Calculated properties

InZnYTe3 (Pnma, no. 62) was studied in HSE06, where its theoretical minimum direct band gap equals 1.59 eV, its bandgap calculated with spin–orbit coupling (SOC) equals 1.38 eV and its theoretical lowest direct energy gap with spin–orbit effects equals 1.49 eV.
C9H10N2O (P-1, no. 2) was studied in r2SCAN+rVV10, where its theoretical minimum direct band gap equals 3.18 eV.